We ran G0W0 from HSE06 on RhMn4S8 [C2/m, No. 12] (start: HSE06) and found that its splitting between majority- and minority-spin conduction band edges in HSE06-based G0W0 is 0.00 eV and its VBM spin splitting (G0W0, HSE06 starting point) is 0.00 eV.